{"formula": "orthorhombic AgMo2Pt", "sg": "Pmm2", "xc": "EAM (force field)", "cell volume per atom [Å³/atom]": 16.7}
{"formula": "rhombohedral CoF6MnSn", "sg": "R3", "xc": "HSE", "cell volume per atom [Å³/atom]": 15.6}
{"formula": "C38-type manganese aluminum germanide", "case": "(101) slab, terminated by Al over Mn", "xc": "r²SCAN", "isotropic surface stress f (tensile positive) [N/m]": -0.6}
{"formula": "tetragonal GaPd12Sn3", "sg": "P4/mmm", "xc": "r²SCAN", "number of 4d electrons per palladium atom in filled states": 9.3, "DOS-weighted average of E − EF over occupied Pd 4d states [eV]": -2.65, "number of 4s electrons per gallium atom in filled states": 1.2, "DOS-weighted average of E − EF over occupied Ga 4s states [eV]": -6.21, "number of 4p electrons per gallium atom in filled states": 1.9, "DOS-weighted average of E − EF over occupied Ga 4p states [eV]": -3.76}
{"formula": "orthorhombic Ag5Pd4", "sg": "Immm", "xc": "EAM (force field)", "cell volume per atom [Å³/atom]": 15.9}
{"formula": "orthorhombic CuHfScSe4", "sg": "Imma", "case": "Sc-on-Cu antisite defect (Sc_Cu)", "xc": "HSE", "remark": "further charges may be stable", "(2+/+) thermodynamic transition level above the valence band edge [eV]": 0.57, "(2+/+) thermodynamic transition level below the conduction band edge [eV]": 0.02, "(+/0) thermodynamic transition level above the valence band edge [eV]": 0.59, "(+/0) thermodynamic transition level below the conduction band edge [eV]": 0.00}
{"formula": "Hf3Ni4Si4", "sg": "Immm", "xc": "r²SCAN", "E_f [eV atom⁻¹]": -0.87}
{"formula": "In6IrO12", "sg": "R-3", "case": "at 600 K", "xc": "r²SCAN", "phonon frequency below which 50% of the heat is carried for a grain size of 100 nm [cm-1]": 55, "phonon frequency below which 90% of the heat is carried for a grain size of 100 nm [cm-1]": 291}
{"formula": "orthorhombic SiTe2 (silicon ditelluride)", "sg": "Ibam", "xc": "r²SCAN", "total magnetic moment per atom [μB per atom]": 0.00}
{"formula": "cubic InRhSb", "sg": "F-43m", "xc": "r²SCAN", "cell volume per atom [Å³/atom]": 21.3}
{"formula": "CuZn3Ga", "sg": "Cmcm", "case": "(110) surface, 8.1 Å film", "xc": "PET-OMAD-S (machine-learned potential)", "surface energy γ [J m⁻²]": 1.03}
{"formula": "monoclinic BaO8P2Si", "sg": "C2/m", "case": "-3% [010] uniaxial strain", "xc": "r²SCAN", "static dielectric constant κ": 7.7}